Calculated properties

According to LDA, Ga2PBr in R3m has a unit cell volume (hexagonal axes, Z = 3) of 298.2 Å³.
At the MACE-MPA-0 (machine-learned potential) level, Fe3Mn in Pm-3m shows a unit cell volume (Z = 1) of 43.91 Å³ and a volume per atom of 10.98 Å³.